1. AlTiO3I (space group R-3): an independent-particle absorption spectrum (r2SCAN, shifted to G0W0's gap) Abbe value 21.0, spread in the absorption edge across light polarizations 0.01 eV, theoretical maximum solar cell efficiency for a film 500 nm thick 1.4 %, abs. coeff. (315 nm) 7.89 per μm, birefringence at 315 nm 0.164, n at 315 nm 1.87
2. BaTeO3 (space group P21/m), (001) slab: band alignment in G0W0 (on r2SCAN's bands) surface IP (G0W0) 6.42 eV, depth of the G0W0 conduction band minimum below the vacuum level at the most stable surface 1.69 eV
3. wurtzite BeTe (space group P63mc), under biaxial strain of -2.4% in the (0001) plane: DFT (PBE) static ε_r 8.3
4. UOI4 (space group I4/m): r2SCAN meta-GGA doping-optimised n-type power factor along the most favourable axis at 600 K for a 10 fs scattering time 13.1 μW/(cm K²), best-axis power factor S²σ at optimal hole doping at 600 K for a relaxation time of 10 fs 27.2 μW/(cm K²), electron conductivity effective mass m*_c (n = 10²⁰ cm⁻³, T = 600 K) 12.46 m_e, hole m*_cond at p = 10²⁰ cm⁻³ and 600 K 1.56 m_e, two-signed thermopower at 600 K -133 uV/K
5. MgNi3Be2 (space group P4/mmm): r2SCAN meta-GGA V/N 10.3 A^3/atom
6. langasite-type Ba3Ga3NbSi2O14: r2SCAN meta-GGA theoretical direct gap E_g^dir 4.18 eV
7. SrMg2Sn2 (space group P4/nmm): r2SCAN+rVV10 E_f -0.51 eV atom⁻¹
8. Zr2NiAs2 (space group P63/mmc): DFT (PBE) shear modulus 68 GPa, E 176 GPa
9. CsAg (space group Fm-3m): DFT (PBE) theoretical direct gap E_g^dir 1.18 eV
10. Zr2Si (space group I4/mcm), (101) surface, 8.2 Å film: MACE-MPA-0 (machine-learned potential) γ_surf 1.89 J/m²
11. MoW2S6 (space group Cm), isolated sheet, number of layers: 1: r2SCAN+D3(BJ) cleavage energy E_cl 0.45 J/m²
12. Tl4Al3Ge3O12Cl (space group P-43n), temperature: 300: Boltzmann equation in PBEsol mean κ_L at 300 K (BTE, PBEsol) 0.87 W/(m K), smallest principal value of the PBEsol BTE lattice thermal conductivity tensor at 300 K 0.87 W/(m K), max/min anisotropy ratio of κ_lat at 300 K from Boltzmann transport calculations using the PBEsol functional 1.00, PBEsol-BTE average phonon linewidth normalized by frequency at 300 K 5.7 %, relative contribution of phonon coherences to the lattice thermal conductivity at 300 K (BTE, PBEsol) 46 %